{"formula": "CaGeTe2", "sg": "R-3m", "xc": "r2SCAN", "magnetic moment [μB/atom]": 0.0}
{"formula": "Co5Si", "sg": "Amm2", "xc": "r2SCAN", "magnetic moment [μB/atom]": 1.4}
{"formula": "CaCo2Si3", "sg": "I4/mmm", "xc": "r²SCAN+rVV10", "magnetic moment [μB/atom]": 0.0}
{"formula": "MgNbAg", "sg": "P4/nmm", "xc": "r2SCAN", "magnetic moment [μB/atom]": 0.0}
{"formula": "LaCoGe3", "sg": "I4mm", "xc": "PBE", "magnetic moment [μB/atom]": 0.0}
{"formula": "TiW2Cr", "sg": "F-43m", "xc": "r2SCAN", "magnetic moment [μB/atom]": 0.0}
{"formula": "ScAl3O6", "sg": "R-3", "xc": "r2SCAN", "magnetic moment [μB/atom]": 0.0}
{"formula": "ordered CuCo4In2.5Ga0.5", "sg": "I4/mmm", "xc": "mBEEF", "magnetic moment [μB/atom]": 0.7}
{"formula": "Sr-122 (SrFe2As2)", "sg": "I4/mmm", "xc": "MS2", "remark": "in its own antiferromagnetic order", "magnetic moment [μB/atom]": 0.0}
{"formula": "CoNiZn2", "sg": "I4/mmm", "xc": "r2SCAN", "magnetic moment [μB/atom]": 0.0}
{"formula": "Ti6FeRu5", "sg": "Immm", "xc": "r2SCAN", "magnetic moment [μB/atom]": 0.0}
{"formula": "RbBa3Ni2Ir2O12", "sg": "P-6m2", "xc": "r2SCAN", "remark": "the magnetic order is undecided", "magnetic moment [μB/atom]": 0.3}